r2SCAN+rVV10 with HSE06 band edges run on anti-K2NiF4-type Ca4Bi2O (001) covered by pyrite-type PdSb2 (100) (remark: this method failed a lab check: a barrier's change between two metals on one substrate) finished: Schottky barrier to the conduction band = 1.15 eV, Schottky barrier to the valence band = -0.23 eV
r2SCAN run on Na6(PO4)2·H2O [C2/c] finished: stiffness matrix element C44 = 25.3 GPa, stiffness matrix element C55 = 31.5 GPa, stiffness matrix element C66 = 32.1 GPa, stiffness matrix element C15 = 3.0 GPa, stiffness matrix element C25 = -1.8 GPa, stiffness matrix element C35 = -4.5 GPa
HSE06+D3 run on YHSe2 [P21/m] finished: lattice parameter along the a axis = 5.613 Å, lattice constant b = 4.155 Å, length of lattice vector c = 8.490 Å, density = 4.157 g cm⁻³, mean NN distance = 2.143 Å, angle between the a and c axes of the conventional cell = 90.69 degrees
r2SCAN run on Pt7CaBa2B2 [R-3m] finished: electron occupation of the 5p subshell per barium atom = 6.0, barium 5p band centre (filled states only, Fermi level at zero) = -13.51 eV, electron occupation of the 5d subshell per platinum atom = 9.1, platinum 5d band centre (filled states only, Fermi level at zero) = -3.54 eV, electron occupation of the 2p subshell per boron atom = 2.6, boron 2p band centre (filled states only, Fermi level at zero) = -5.38 eV
r2SCAN run on Ir4MnLa2Si3 [P-4m2] finished: product of resistivity and electron mean free path along the least favourable axis = 36.2 ×10⁻¹⁶ Ω m²
r2SCAN+rVV10 run on MgCs4Cl6 [R-3c] finished: convex hull distance ΔE_hull = 21 meV atom⁻¹, cohesion energy = 3.49 eV per atom, density = 3.38 g cm⁻³
HSE06 run on double perovskite PtMgLa2O6(111) slab, O-terminated, with 3 O beneath, from the bulk band edges finished: E_vac − E_CBM = 2.4 eV
r2SCAN with HSE06 band edges run on InF3 [R-3c], Sm on In's site (remark: 4f levels left out) finished: E(1+/0) - E_VBM = 1.99 eV, E_CBM - E(1+/0) = 4.46 eV
r2SCAN run on Ti3Sc5N8 [R-3m] finished: √⟨u²⟩ per Cartesian component for Sc at 298 K = 0.053 Å, √⟨u²⟩ per Cartesian component for Ti at 298 K = 0.059 Å, √⟨u²⟩ per Cartesian component for N at 298 K = 0.059 Å
r2SCAN run on IrCo3Zr4 [Pmmm] finished: product of resistivity and electron mean free path along the least favourable axis = 18.8 ×10⁻¹⁶ Ω m², current spin polarization = 26 %
LDA run on frohbergite (FeTe2), at 1.5 gigapascals finished: density of states within about 0.2 eV of the Fermi energy = 0.118 states/eV per atom
MACE-MPA-0 (machine-learned potential) run on Pt3ScGe [P4mm], using the YPt3Ge cell parameters finished: bulk elastic modulus = 109 GPa
r2SCAN run on InIrRh2B [P4/mmm] finished: Rh 4d projected DOS at the Fermi level (states/eV per Rh atom) = 1.03, Ir 5d projected DOS at the Fermi level (states/eV per Ir atom) = 0.87, In 5s projected DOS at the Fermi level (states/eV per In atom) = 0.013, In 5p projected DOS at the Fermi level (states/eV per In atom) = 0.018, B 2p projected DOS at the Fermi level (states/eV per B atom) = 0.019
r2SCAN+rVV10 run on HgBe3Te4 [Pmn21], (100) surface finished: surface formation energy = 0.4 J m-2
r2SCAN+U run on MnGeSbO6 [Pmn2_1] finished: bulk elastic modulus = 171 GPa
HSE06 run on AlZr4Ge [I422] finished: single-crystal elastic constant C33 = 236.2 GPa, single-crystal elastic constant C44 = 97.56 GPa, Poisson's ratio (Hill) = 0.224, longitudinal sound velocity vl (polycrystalline) = 5.919 km/s, aggregate shear-wave velocity VS = 3.529 km/s, elastic-constant Debye temperature TD = 425.8 K